DFT results

tetragonal Ir$_2$Sn$_2$Sr (P4/nmm, no. 129) by LDA → net magnetization 0.00 μ_B/atom
MnP-type rhodium germanide by r²SCAN → net magnetization 0.00 μ_B/atom